Simulation summary

[GGA-PBEsol] LiSbTe2 (space group R-3m): single-crystal elastic constant C33 = 50.19 GPa, single-crystal elastic constant C44 = 22.49 GPa, Poisson's ratio (Voigt–Reuss–Hill average) = 0.244, longitudinal wave speed cL in a polycrystal = 3.328 km s⁻¹, aggregate shear-wave velocity VS = 1.938 km s⁻¹, Debye temperature from elastic constants = 212.4 K
[GGA-PBEsol] Ga₂Ir (space group Cmcm, No. 63): full-QHA αV/3 at 300 K (PBEsol) = 10.8 ×10⁻⁶ K⁻¹, fraction of the positive thermal expansion canceled by negative-Grüneisen modes at 300 K (PBEsol) = 0.0 %, bulk modulus at 0 K times the square of the mean linear thermal expansion coefficient at 300 K (PBEsol) = 18.2 J/(m³ K²)
[PW91] fcc elemental tin: average DOS within approximately ±0.4 eV of the Fermi level = 0.545 states/eV per atom
[r²SCAN] B₄CoMo₂ (space group Immm, No. 71): crystallographic density Dx = 7.54 g/cm^3, energy relative to competing phases = 204 meV atom⁻¹, cohesion energy = 6.04 eV/atom, total DOS at the Fermi energy = 0.30 per eV per atom
[r²SCAN] dilithium metasilicate (space group C2/m, No. 12): crystallographic density Dx = 3.33 g/cm^3, energy relative to competing phases = 74 meV atom⁻¹, cohesion energy = 5.38 eV/atom; vs measured: Li2SiO3 (Cmc21): density 2530 kg/m³ (298 K, theoretical density)
[rev-vdW-DF2] IScTe (space group Pmmn, No. 59): crystallographic density Dx = 4.99 g/cm^3, energy relative to competing phases = 7 meV atom⁻¹
[r2SCAN+D4] C₄CuN₃ (space group Ima2, No. 46): net magnetization = 0.0 μB per atom
[PBE+D3(BJ)] SSeV (space group P6₃mc, No. 186), two-dimensional (2D) nanosheet, 1 layer (remark: doubtful): cleavage energy = 0.6 J/m^2
[r²SCAN] Mn₂NaO₆Pr (space group Cmmm, No. 65): crystallographic density Dx = 5.82 g/cm^3, energy relative to competing phases = 14 meV atom⁻¹
[r2SCAN+rVV10] Cu₂HgI₂Te (space group Cmc2₁, No. 36): calculated energy band gap = 1.2 eV
[rev-vdW-DF2] thallium bismuth ditelluride (space group R3̄m, No. 166): average volume per atom = 36 Å³/atom
[r²SCAN] GaITe (space group R3m, No. 160): net magnetization = 0.0 μB per atom
[GGA-PBEsol] In₂LiPt (space group Fm3̄m, No. 225): electrical resistivity due to phonon scattering at 300 K along the least resistive direction = 10.82 μΩ-cm, resistivity anisotropy ρ_max/ρ_min = 1.00, electron-phonon resistivity at 77 K in the Ziman approximation = 2.31 μΩ-cm, temperature coefficient of the phonon-limited resistivity at 300 K = 0.35 % per K, τ_Drude(300 K) = 9.2 fs, ħω_p (PBEsol) = 7.02 eV
[r²SCAN] BiCsF₄ (space group R3̄m, No. 166): calculated smallest valence-to-conduction band gap at the same k-point = 5.185 eV
[GGA-PBE] TaB (space group Pnma): crystallographic density Dx = 14.00 g/cm^3, energy relative to competing phases = -60 meV atom⁻¹, cohesion energy = 8.01 eV/atom, total DOS at the Fermi energy = 0.20 per eV per atom; vs measured: TaB (orthorhombic, Cmcm): density 14.2 g/cm³ (298 K)
[r²SCAN] F₆H₈KMoN₂ (space group Fm3̄m, No. 225): crystallographic density Dx = 2.51 g/cm^3, energy relative to competing phases = 23 meV atom⁻¹, cohesion energy = 3.76 eV/atom
[r2SCAN+rVV10] F₆Ni₂Sn (space group P3̄1m, No. 162): average volume per atom = 13 Å³/atom
[r2SCAN] BP:Be (N_Be = 10^19 cm⁻³, T_growth = 1100 °C, anion share = 0.4) (remark: in holes, at the solubility limit): log10 of the doping limit in cm⁻³ = 19.28
[GGA-PBE] zirconium monoboride (space group Pnma, No. 62): average volume per atom = 14 Å³/atom
[GGA-PBEsol] Heusler Pd₂SnY: average DOS within approximately ±0.2 eV of the Fermi level = 0.515 states/eV per atom, mean Fermi velocity ⟨vF⟩ = 5.129 10⁵ m/s
[GGA-PBEsol] Cs2Cu3Se3 (space group Cm): average volume per atom = 26 Å³/atom
[r²SCAN] Cl₂Li₃N₃ (space group C2/m, No. 12): calculated energy band gap = 4.8 eV
[r²SCAN] Ac₂AlSn (space group Fm3̄m, No. 225): crystallographic density Dx = 7.49 g/cm^3, cohesion energy = 3.92 eV/atom, total DOS at the Fermi energy = 0.519 per eV per atom
[Stillinger-Weber (force field)] CdZnS2 (space group P-4m2), +1.2% biaxial strain in the (001) plane: lowest optical phonon frequency at Γ (imaginary shown as negative) = 129.3 cm-1
[r²SCAN] CIn₆Sc₂Sn (space group R3̄m, No. 166): crystallographic density Dx = 6.55 g/cm^3, energy relative to competing phases = 87 meV atom⁻¹, cohesion energy = 3.57 eV/atom, total DOS at the Fermi energy = 0.51 per eV per atom
[PBEsol+D3] rocksalt indium(II) selenide: average DOS within approximately ±0.2 eV of the Fermi level = 0.462 states/eV per atom, mean Fermi velocity ⟨vF⟩ = 9.138 10⁵ m/s
[HSE] O₇Si₂Tl₂ (space group C2/m, No. 12): enthalpy of formation = -1.8 eV/atom
[r²SCAN] NaTaO3 (space group R-3): crystallographic density Dx = 6.54 g/cm^3, energy relative to competing phases = 29 meV atom⁻¹, cohesion energy = 6.36 eV/atom; vs measured: NaTaO3 (Pnma): density 7.127 g/cm³ (single crystal)
[HSE] sodium orthotitanate (space group P1̄, No. 2): calculated minimum direct band gap = 5.01 eV
[SCAN] As₂BGa (space group P4̄m2, No. 115), -3.6% uniaxial strain along [110], other dimensions held: ΔE vs. the undeformed cell = 11.97 meV atom⁻¹, σ_uniaxial (tensile > 0) = -6.180 GPa
[r2SCAN+rVV10] dysprosium metaborate (space group C2/c, No. 15): enthalpy of formation = -3.0 eV/atom
[r²SCAN] rocksalt common salt, +0.75% biaxial strain in the (001) plane: lowest optical phonon frequency at Γ (imaginary shown as negative) = 170.7 cm-1